Calculated properties

crystal, symmetry, case, experiment, theory, remark, result
Al41.2Hf3.6O27.6N27.6 glass, -, -, -, r2SCAN+rVV10, a learned potential made the glass, vibrational entropy S_vib at 300 K 1.58 k_B per atom; zero-point energy (ZPE) 91.0 meV/atom
Ag5PdSe5, C2/m, -, -, r2SCAN, -, distance to the convex hull 65 meV/atom; cohesive energy (E_coh) 2.94 eV per atom; Fermi-level density of states 0.35 per eV per atom; Sommerfeld constant without mass enhancement 9.1 mJ/(mol K²); crystal density 7.41 g/cm3
Sc5Ti3N8, R-3m, element: Ti, -, "r2SCAN, harmonic", -, r2SCAN ratio of the top to the bottom of the first phonon gap (1 if gapless) 1; r2SCAN zero-point vibrational energy 73.0 meV/atom; entropy of lattice vibrations at 298 K at the r2SCAN level 234 J/(mol K); titanium phonon band centre ωav (r2SCAN) 251 cm-1; titanium mean force constant ⟨F⟩ calculated with r2SCAN 197 N/m; square root of the one-axis MSD of titanium atoms at 0 K calculated with the r²SCAN functional 0.0393 angstrom
Ca2CdC3N6, C2/m, -, -, r2SCAN, -, average linear CTE at 300 K 9.245 ×10⁻⁶ K⁻¹; Grüneisen constant γ at 300 K 1.039; Cp at 300 K 206.5 J/(mol K); entropy at 298.15 K 224.5 J/(mol K)
CdZn2Te3, Cc, -, -, r2SCAN+rVV10, -, entropy of lattice vibrations at 50 K 47.4 J/(mol K); entropy of lattice vibrations at 100 K 111.6 J/(mol K); entropy of lattice vibrations at 200 K 201.0 J/(mol K); entropy of lattice vibrations at 298 K 258.0 J/(mol K); entropy of lattice vibrations at 600 K 360.6 J/(mol K); entropy of lattice vibrations at 1000 K 436.8 J/(mol K)
SrCe2PuAs4, P2/m, -, -, r2SCAN+rVV10, -, distance to the convex hull 9 meV/atom; cohesive energy (E_coh) 4.85 eV per atom; Fermi-level density of states 0.63 per eV per atom; Sommerfeld constant without mass enhancement 11.84 mJ/(mol K²); crystal density 6.86 g/cm3
Mg3AgAu5, P6_3/mcm, -, -, r2SCAN, -, distance to the convex hull 25 meV/atom; cohesive energy (E_coh) 3.22 eV per atom; Fermi-level density of states 0.31 per eV per atom; Sommerfeld constant without mass enhancement 6.57 mJ/(mol K²); crystal density 12.29 g/cm3; formation energy with SOC -0.432 eV per atom
LiInW2O8, C2/c, -, -, r2SCAN, -, entropy of lattice vibrations at 50 K 16 J/(mol K); entropy of lattice vibrations at 100 K 56 J/(mol K); entropy of lattice vibrations at 200 K 148 J/(mol K); entropy of lattice vibrations at 298 K 227 J/(mol K); entropy of lattice vibrations at 600 K 401 J/(mol K); entropy of lattice vibrations at 1000 K 545 J/(mol K)
GdNi, Cmcm, -, "density = 8705 kg/m³ (CrB type, polycrystal)", r2SCAN, -, distance to the convex hull 0.0 meV/atom; cohesive energy (E_coh) 4.65 eV per atom; Fermi-level density of states 0.69 per eV per atom; Sommerfeld constant without mass enhancement 3.24 mJ/(mol K²); crystal density 8.81 g/cm3
Rh2In2Sn, P-3m1, -, -, PBEsol+DMFT, -, γel 5.255 mJ/(mol K²)
Ba7AsS5, Cmcm, -, -, r2SCAN+rVV10, -, distance to the convex hull 31 meV/atom; cohesive energy (E_coh) 4.74 eV per atom; Fermi-level density of states 0.22 per eV per atom; Sommerfeld constant without mass enhancement 6.6 mJ/(mol K²); crystal density 4.42 g/cm3
Hf4V3Fe3W2, R-3m, -, -, PBEsol+DMFT, -, γel 79.15 mJ/(mol K²)
Nd2Fe12P7, P-6, -, -, r2SCAN, -, distance to the convex hull 69 meV/atom; Fermi-level density of states 0.51 per eV per atom; Sommerfeld constant without mass enhancement 25.0 mJ/(mol K²); crystal density 7.05 g/cm3; net non-4f magnetic moment 0.00 μB per formula unit
FeNi2Pt9, P4/mmm, -, -, r2SCAN, -, distance to the convex hull 20 meV/atom; cohesive energy (E_coh) 5.58 eV per atom; Fermi-level density of states 1.15 per eV per atom; Sommerfeld constant without mass enhancement 32.6 mJ/(mol K²); crystal density 18.52 g/cm3; formation energy with SOC -0.146 eV per atom
Zr2PdGa3, P63/mmc, -, -, r2SCAN, -, distance to the convex hull 35 meV/atom; cohesive energy (E_coh) 4.69 eV per atom; Fermi-level density of states 0.42 per eV per atom; Sommerfeld constant without mass enhancement 5.94 mJ/(mol K²); crystal density 8.12 g/cm3
Nd2MgGe2, P4/mbm, -, -, r2SCAN, -, distance to the convex hull 0.0 meV/atom; Fermi-level density of states 0.33 per eV per atom; Sommerfeld constant without mass enhancement 3.95 mJ/(mol K²); crystal density 6.22 g/cm3